We ran r²SCAN+rVV10 and r²SCAN on Ca(N2H4)2(BH4)2 in C2/m and found that its frequency of the most intense IR-active phonon is 2436 cm⁻¹, its IR intensity of the most intense mode is 905 km/mol, its total IR intensity is 6761 km/mol and its maximum polar-mode LO frequency ωLO is 3485 cm⁻¹.
We ran r²SCAN and PBEsol+U on Fe2Ag2Sr3O5Se2 in I4/mmm, no. 139 and found that its frequency of the most intense IR-active phonon is 229 cm⁻¹, its IR intensity of the most intense mode is 2758 km/mol, its total IR intensity is 10597 km/mol and its maximum polar-mode LO frequency ωLO is 768 cm⁻¹.
When the lithium zinc oxide Li6ZnO4 in P4_2/nmc, no. 137 is calculated with DFT (r2SCAN), the frequency of the most intense IR-active phonon is 462 cm⁻¹, the IR intensity of the most intense mode is 1455 km/mol, the total IR intensity is 4989 km/mol and the maximum polar-mode LO frequency ωLO is 741 cm⁻¹.
We ran DFT (r2SCAN) on the calcium lanthanum palladium oxide CaLa2PdO6 in P2_1/c, no. 14 and found that its frequency of the most intense IR-active phonon is 533 cm⁻¹, its IR intensity of the most intense mode is 1175 km/mol, its total IR intensity is 8094 km/mol and its maximum polar-mode LO frequency ωLO is 647 cm⁻¹.
We ran DFT (r2SCAN) on NaCaSiO3(OH) in P21 and found that its frequency of the most intense IR-active phonon is 2546 cm⁻¹, its IR intensity of the most intense mode is 2479 km/mol, its total IR intensity is 7353 km/mol and its maximum polar-mode LO frequency ωLO is 2647 cm⁻¹.
We ran DFT (r2SCAN) on Lu2(CN2)3 in R-3c and found that its frequency of the most intense IR-active phonon is 2089 cm⁻¹, its IR intensity of the most intense mode is 12969 km/mol, its total IR intensity is 18315 km/mol and its maximum polar-mode LO frequency ωLO is 2268 cm⁻¹.
When the palladium tin fluoride PdSnF6 in R-3, no. 148 is calculated with r²SCAN and HSE06, the frequency of the most intense IR-active phonon is 539 cm⁻¹, the IR intensity of the most intense mode is 809 km/mol, the total IR intensity is 1974 km/mol and the maximum polar-mode LO frequency ωLO is 629 cm⁻¹.
When the gallium tin oxide Ga4SnO7 in Pmn2_1, no. 31 is calculated with DFT (r2SCAN), the frequency of the most intense IR-active phonon is 522 cm⁻¹, the IR intensity of the most intense mode is 879 km/mol, the total IR intensity is 7071 km/mol and the maximum polar-mode LO frequency ωLO is 839 cm⁻¹.
When Mg2Ca2As2O in I4/mmm, no. 139 is calculated with DFT (r2SCAN), the frequency of the most intense IR-active phonon is 183 cm⁻¹, the IR intensity of the most intense mode is 1261 km/mol, the total IR intensity is 4508 km/mol and the maximum polar-mode LO frequency ωLO is 468 cm⁻¹.
We ran DFT (r2SCAN) on the potassium gallium hydride KGaH4 in Pnma, no. 62 and found that its frequency of the most intense IR-active phonon is 1770 cm⁻¹, its IR intensity of the most intense mode is 817 km/mol, its total IR intensity is 4551 km/mol and its maximum polar-mode LO frequency ωLO is 1904 cm⁻¹.
We ran DFT (r2SCAN) on γ-MoBi2O6 and found that its frequency of the most intense IR-active phonon is 719 cm⁻¹, its IR intensity of the most intense mode is 1589 km/mol, its total IR intensity is 12323 km/mol and its maximum polar-mode LO frequency ωLO is 947 cm⁻¹.
We ran DFT (r2SCAN) on Pb3P2O8 in C2/c, no. 15 and found that its frequency of the most intense IR-active phonon is 950 cm⁻¹, its IR intensity of the most intense mode is 2212 km/mol, its total IR intensity is 10295 km/mol and its maximum polar-mode LO frequency ωLO is 1100 cm⁻¹.
We ran r²SCAN+rVV10 and r²SCAN on Ba3AsN in C2/m, no. 12 and found that its frequency of the most intense IR-active phonon is 222 cm⁻¹, its IR intensity of the most intense mode is 1627 km/mol, its total IR intensity is 5072 km/mol and its maximum polar-mode LO frequency ωLO is 466 cm⁻¹.
We ran r²SCAN+rVV10 and r²SCAN on Cd3TeS2 in Fdd2, no. 43 and found that its frequency of the most intense IR-active phonon is 238 cm⁻¹, its IR intensity of the most intense mode is 350 km/mol, its total IR intensity is 1534 km/mol and its maximum polar-mode LO frequency ωLO is 294 cm⁻¹.
We ran DFT (r2SCAN) on high-pressure orthorhombic FeP4 and found that its frequency of the most intense IR-active phonon is 364 cm⁻¹, its IR intensity of the most intense mode is 545 km/mol, its total IR intensity is 2785 km/mol and its maximum polar-mode LO frequency ωLO is 527 cm⁻¹.
When the zinc tungsten nitride ZnWN2 in P6_3/mmc, no. 194 is calculated with DFT (r2SCAN), the frequency of the most intense IR-active phonon is 509 cm⁻¹, the IR intensity of the most intense mode is 1327 km/mol, the total IR intensity is 2513 km/mol and the maximum polar-mode LO frequency ωLO is 720 cm⁻¹.